Calculated properties

formula	space group	theory	result
ScAuSn₅	P4/mmm	N12	unit cell volume 171.6 Å³; number of atoms in the cell 7
KCrGeTe3	P-31m	GGA-PBE	unit cell volume 394.8 Å³; number of formula units Z 2; volume per atom 32.90 Å³
YSc₃Al₂N₆	P2/m	r2SCAN+SOC	unit cell volume (Z = 1) 132.6 Å³
Bi3NbO7	P-1	r2SCANh	unit cell volume 326.0 Å³; number of atoms in the cell 22
Cd2ZnSe2S	Cmc21	HSEsol	unit cell volume 594.2 Å³; number of atoms in the cell 24; volume per atom 24.76 Å³
Hf2ZrNbS8	P-4m2	GGA-PBEsol	unit cell volume (12 atoms) 231.8 Å³
ZrPt₃	I4/mmm	GGA-PBEsol	unit cell volume (Z = 2) 128.5 Å³; volume per atom 16.06 Å³
InGaAl₂SbAs₃	Amm2	MACE-MPA-0 (machine-learned potential)	unit cell volume (16 atoms) 421.9 Å³; volume per atom 26.37 Å³
Co₃Ag₃Cu	Cm	GGA-PBEsol	unit cell volume 187.7 Å³; number of atoms in the cell 14; volume per atom 13.41 Å³
H₂TeO₄	P2₁2₁2₁	r2SCAN+D3(BJ)	unit cell volume 306.6 Å³; number of formula units Z 4
Mg2Zn3Se3TeS	Cm	HSE	unit cell volume (20 atoms) 496.4 Å³; volume per atom 24.82 Å³
C₂Si	P3m1	r²SCAN	unit cell volume 53.35 Å³; number of atoms in the cell 6
ZnCNi3	Pm-3m	GGA-PBE	unit cell volume (Z = 1) 53.68 Å³
LaOs₂B₂	Fddd	GGA-PBE	unit cell volume (Z = 8) 620.4 Å³
BaCdPb	Pnma	GGA-PBE	unit cell volume (12 atoms) 410.6 Å³; volume per atom 34.22 Å³
InAlPSb	P222₁	r²SCAN	unit cell volume 218.1 Å³; number of formula units Z 2
cubic perovskite BaNbO₃	Pm-3m	r²SCAN	unit cell volume (5 atoms) 68.90 Å³; volume per atom 13.78 Å³
ScMg2Pd3	Cmmm	r²SCAN	unit cell volume 395.5 Å³; number of formula units Z 4
Cs₂GeCl₅Br	I4mm	PET-MAD-S 1.6 (machine-learned potential)	unit cell volume (Z = 2) 564.4 Å³
Mg₂TiCo₅B₂	P4/mbm	r²SCAN	unit cell volume (Z = 2) 216.0 Å³; volume per atom 10.80 Å³
Zr2TiNb3	P-6m2	GGA-PBEsol	unit cell volume 112.5 Å³; number of atoms in the cell 6
GaSe	I-4	vdW-DF-cx	unit cell volume 362.2 Å³; number of formula units Z 8; volume per atom 22.64 Å³
HfPtSe2Te2	Pm	optB88-vdW	unit cell volume 161.8 Å³; number of formula units Z 1
tetragonal BaTiO3	P4mm	MACE-MPA-0 (machine-learned potential)	unit cell volume (Z = 1) 67.18 Å³
LaGaH4F2	I4/mmm	r²SCAN	unit cell volume 274.8 Å³; number of formula units Z 2; volume per atom 17.18 Å³
PbSnTe₂	R-3m	r2SCAN+rVV10	unit cell volume (hexagonal axes) 395.8 Å³; number of formula units Z 3
WNbSi	Pmmn	r²SCAN	unit cell volume (Z = 2) 94.44 Å³; volume per atom 15.74 Å³
WMoPt₂Al₄	Pmmm	BEEF-vdW	unit cell volume 122.0 Å³; number of formula units Z 1; volume per atom 15.25 Å³
Hg4Te3Se	Pmn21	r2SCAN+rVV10	unit cell volume 532.2 Å³; number of formula units Z 2; volume per atom 33.26 Å³
body-centered cubic Sn	-	GFN1-xTB (tight binding)	unit cell volume 39.37 Å³; number of atoms in the cell 2; volume per atom 19.68 Å³
WC-type ZrSe	P-6m2	SevenNet-0 (machine-learned potential)	unit cell volume 40.90 Å³; number of formula units Z 1
SrMnIrO₆	P-31c	r²SCAN	unit cell volume 238.9 Å³; number of formula units Z 2